{"formula": "In6IrO12", "sg": "No. 148", "xc": "r²SCAN", "cell volume V (hexagonal axes, Z = 3) [Å³]": 698.2}
{"formula": "calcium acetylide (CaC2)", "sg": "No. 139", "xc": "PBEsol", "cell volume (Z = 2) [Å³]": 92.35}
{"formula": "La3In4Ge2", "sg": "C2/m", "xc": "HSE06", "unit cell volume [Å³]": 496.5, "number of formula units Z": 2, "volume per atom [Å³]": 27.58}
{"formula": "SnPbSTe", "sg": "No. 8", "xc": "PBE", "cell volume [Å³]": 239.5, "number of formula units Z": 2}
{"formula": "Fe2OF4", "sg": "No. 139", "xc": "r²SCAN+U", "unit-cell volume (14 atoms) [Å³]": 255.1}
{"formula": "Ga3Al2AsSb4", "sg": "No. 160", "xc": "PET-OMAD-S (machine-learned potential)", "cell volume (hexagonal axes) [Å³]": 828.2, "number of formula units Z": 3, "volume per atom [Å³]": 27.61}
{"formula": "B2 AuMg", "sg": "Pm-3m", "xc": "HSE12+SOC", "unit-cell volume [Å³]": 35.05, "number of formula units Z": 1}
{"formula": "Hf2NbTiO8", "sg": "No. 111", "xc": "MACE-MPA-0 (machine-learned potential)", "volume of the conventional unit cell [Å³]": 130.1, "number of atoms in the cell": 12, "volume per atom [Å³]": 10.84}
{"formula": "AlGa3NPAs2", "sg": "No. 8", "xc": "GFN1-xTB (tight binding)", "volume of the unit cell (Z = 2) [Å³]": 317.3, "volume per atom [Å³]": 19.83}
{"formula": "La2Sn2O5", "sg": "No. 11", "xc": "r²SCAN+rVV10", "unit cell volume (18 atoms) [Å³]": 310.3}
{"formula": "Li2PtAl", "sg": "No. 225", "xc": "r²SCAN", "unit cell volume (Z = 4) [Å³]": 208.2}
{"formula": "CoWP", "sg": "Pnma", "xc": "PBE", "volume of the conventional unit cell (12 atoms) [Å³]": 146.5}